tetragonal V5Sb4 [I4/m, no. 87] by DFT (r2SCAN) → total magnetic moment per formula unit 5.75 μB
orthorhombic CsNiH2 [Cmcm, no. 63] by DFT (r2SCAN) → net moment 0.00 μB per formula unit